First-principles data

| crystal | symmetry | case | theory | Γ_4ph/Γ_total of heat-carrying phonons at 300 K (r2SCAN+U, BTE) [%] | MFP above which phonons contribute half of κ_L at 300 K from the Boltzmann transport equation with r²SCAN+U [nm] |
|---|---|---|---|---|---|
| ZnNiMnF6 | P42nm | temperature: 300 | r2SCAN+U | 10.7 | 17.3 |